[r²SCAN+U] Ba₃Fe₂HfO₈ in P3̄m1: electrons per atom (filled shells, O 2p) = 5.2, band centre from the valence band top (filled shells, O 2p) = -2.03 eV
[r2SCAN] D024 ZrPd₃: net magnetic moment = 0.00 μB per atom
[r²SCAN+rVV10] ZnPb₃O₄ in Pmm2 (remark: without LO-TO splitting): highest zone-center phonon frequency = 527 cm⁻¹
[r2SCAN] Ni₇Rh₂Cu in P1̄: magnetisation = 0.71 T, spin polarisation at Fermi level = -68 %
[r2SCAN] Hf₅ZnIn₃ in P6₃/mcm: volume = 20.9 Å³ per atom
[r2SCAN] Co3Ni4Pt in Pmmm, (001) surface: surface energy = 2.31 J/m²
[HSE06] Fe₂AlB₂ MAB phase (remark: without LO-TO splitting): highest zone-center phonon frequency = 884 cm⁻¹
[r²SCAN+D3(BJ)] CaGa₂Bi₂O₇ in R32 (remark: doubtful: it includes the strain energy of another functional's geometry): formation energy = -1.93 eV per atom
[r2SCAN] PdCu₆Ag in P4/mmm: volume = 12.6 Å³ per atom
[r²SCAN+U shifted to the HSE06 gap] FeIF₃ in P2₁/c: refractive index at long wavelengths = 1.82, electronic permittivity = 3.30, refractive index at 589 nm = 1.96, birefringence at long wavelengths = 0.458, birefringence at 589 nm = 0.591, onset of direct absorption at 1 per μm = 2.23 eV
[r2SCAN] YNi₂Al₁₀ in Cmcm: plasma frequency = 3.83 eV, rms Fermi velocity = 4.35 ×10⁵ m/s, resistivity times mean free path = 16.1 ×10⁻¹⁶ Ω m², lowest plasma frequency = 2.95 eV, highest plasma frequency = 4.35 eV, resistivity times mean free path along best axis = 13.4 ×10⁻¹⁶ Ω m²
[r²SCAN + SOC] Ag₂Ga₂TeS₃ in C2, holes: highest power factor over relaxation time (300 K) = 17 ×10¹⁰ W/(m K² s), highest power factor over relaxation time (600 K) = 28 ×10¹⁰ W/(m K² s), highest power factor over relaxation time (900 K) = 31 ×10¹⁰ W/(m K² s)
[r²SCAN shifted to the HSE06 gap] Li₃PaSe₄ in P2/c: calculated onset above band gap = 0.05 eV, onset of direct absorption at 10 per μm = 2.51 eV, direct absorption at 589 nm = 0.00 per μm, efficiency of an ideal solar cell 0.5 μm thick by direct absorption = 15.6 %
[r2SCAN] MnPt2 in I41/amd: field gradient Vzz (Mn) = -1.45 ×10²¹ V/m², field gradient's asymmetry (Mn) = 0.53, quadrupole coupling size (Mn) = 11.6 MHz, highest NQR line (Mn) = 3.32 MHz
[r²SCAN+rVV10] CoAu₂(CN)₈·8H₂O in P1̄: mean Bader charge (Co) = 1.49 e, mean Bader charge (Au) = 0.87 e, mean Bader charge (C) = 0.92 e, mean Bader charge (O) = -1.26 e, mean Bader charge (N) = -1.35 e, mean Bader charge (H) = 0.64 e
[HSE06] CdHg₂ZnSTe₃ in Amm2: hole mass (harmonic mean over directions) = 0.119 m_e, energy of mixing from Cd3ZnSTe3 and Hg3ZnSTe3 in the Amm2 structure = 9.365 meV/atom